DFT results

Sr2PtN2 (I4/mmm) / r²SCAN / bulk over shear modulus: 1.81 / longitudinal sound speed: 4.42 km/s / transverse sound speed: 2.50 km/s / mean sound speed: 2.78 km/s / Debye temperature: 309 K / minimum lattice thermal conductivity: 0.73 W/(m K)